DFT results

| compound | symmetry | theory | DOS(E_F) [per eV per atom] |
|---|---|---|---|
| Sr2Pd4GeSi3 | P-4m2 | r2SCAN | 0.45 |
| V6Mo5Rh | Immm | r2SCAN | 0.54 |
| Y2AgGe | P21/m | r2SCAN | 0.55 |
| CoNi15Al4 | P4/mmm | r2SCAN | 0.57 |
| Ca2YZn9 | R-3m | r2SCAN | 0.41 |
| Li4Cu2GaGe | P-4m2 | r2SCAN | 0.26 |
| AuTi4N3 | P63/mmc | r2SCAN | 0.34 |
| LaMg4Ag5 | P4/mmm | r2SCAN | 0.45 |
| Pd3AuZn4 | P4/mmm | r2SCAN | 0.26 |
| La2MgIr4Ge3 | P-4m2 | r2SCAN | 0.64 |
| MnAu6Ga2 | C2/c | r2SCAN | 0.30 |
| V6CrNi | Cmmm | r2SCAN | 0.89 |
| BaYBr4 | C2/c | r2SCAN+rVV10 | 0.070 |
| Ba6AsTe2I3 | C2/m | r2SCAN+rVV10 | 0.39 |
| CaScZn4 | Pmmm | r2SCAN | 0.47 |
| Sc5ZrAs6 | C2/m | r2SCAN | 0.19 |
| YNi3Al2 | P6/mmm | r2SCAN | 0.46 |
| Ti6Ge5 | Ibam | r2SCAN | 0.85 |
| YFeAl2 | Cmcm | r2SCAN | 0.55 |
| Sr2PdCuAs4 | Amm2 | r2SCAN | 0.41 |
| Hf2NiN | Cmcm | r2SCAN | 0.44 |
| Y2Ni3CuAs4 | P-4m2 | r2SCAN | 0.34 |
| Y6C2NS3 | C2/m | r2SCAN | 0.16 |
| Ti5RhPt4 | P4/mmm | r2SCAN | 0.67 |